DFT results

According to DFT-r2SCAN, Y2CBi in P63/mmc has a DOS at the Fermi level of 0.27 per eV per atom.
At the DFT-r2SCAN level, ScInAs₂O₈ in I-4m2 (T/K = 600) shows a median phonon mean free path for heat conduction of 11 nm, a median vg of heat-carrying phonons of 3.4 km s⁻¹ and a median lifetime of heat-carrying phonons of 3.0 ps.
According to DFT-r2SCAN, molybdenum trioxide in P6₃ (T/K = 600) has a wavenumber below which modes carry 50% of the heat in a polycrystal with 100 nm grains of 89 1/cm and a wavenumber below which modes carry 90% of the heat in a polycrystal with 100 nm grains of 280 1/cm.
According to r²SCAN+rVV10, a-Sb₀.₂₄Te₀.₄₄Se₀.₃₂ (remark: a learned potential made the glass) has a material density of 5.52 g/cm3.
At the DFT-HSE06 level, La2InCu in Fm-3m shows a bulk elastic modulus of 49 GPa.
At the DFT-PBEsol level, SrAuSb (strontium gold antimonide) in P-6m2 (-0.8% strain applied along the [11-20] axis) shows a wavenumber of the lowest-lying optical phonon at the Brillouin zone centre (negative if imaginary) of 27.49 1/cm.
According to r²SCAN with HSE06 band edges, Zr on La's site in La3AlO6 in Cmc21 (site 8b at 0.19 0.39 0.04, in the growth that favours it most) has a defect formation energy at mid-gap of -0.05 eV.
According to r²SCAN+U, MnNiSbO₆ in P-31c has an average atomic basin volume of nickel from Bader analysis of 8.9 Å3, an average atomic basin volume of manganese from Bader analysis of 6.5 Å3, an average atomic basin volume of antimony from Bader analysis of 8.9 Å3 and an average atomic basin volume of oxygen from Bader analysis of 11.6 Å3.
According to DFT-HSE06, Al₃BN₄ in R3m has a computed minimum direct band gap of 5.091 eV.
At the DFT-r2SCAN level, CrZr₃N₆ (chromium zirconium nitride) in Cmc2₁ shows a net magnetization of 0.00 μB per atom.
At the DFT-r2SCAN level, Ta4BTe5 in C2/m shows a DOS at the Fermi level of 0.27 per eV per atom.
According to MS1, Sr₄Ni₃As (strontium nickel arsenide) in Pmm2 (constrained to the Sr₄Ni₃P lattice) has a N(E) within ~0.2 eV of EF of 0.568 states/eV per atom.
According to r²SCAN+rVV10 with HSE06 band edges, P63/mmc Hf(0001) on R-3m Bi2Se3(0001) (remark: this method failed a lab check: a barrier's change between two metals on one substrate) has a Schottky barrier height for holes of 0.61 eV.
At the r²SCAN+rVV10 level, YZnInSe₃ (yttrium zinc indium selenide) in Pnma shows a number of electrons in occupied 4p states per Se atom of 4.8 and a selenium 4p band centre (filled states only, valence band top at zero) of -2.71 eV.
At the DFT-r2SCAN level, La5O4(SeO3)2Cl3 in C2/m shows a number of electrons in occupied 3p states per Cl atom of 5.5, a chlorine 3p band centre (filled states only, valence band top at zero) of -1.26 eV, a number of electrons in occupied 2p states per O atom of 4.7 and an oxygen 2p band centre (filled states only, valence band top at zero) of -2.05 eV.
At the r²SCAN+rVV10 level, NaHg₂OsO₄ (sodium mercury osmium oxide) in I-4m2 shows a net magnetization of 0.00 μB per atom.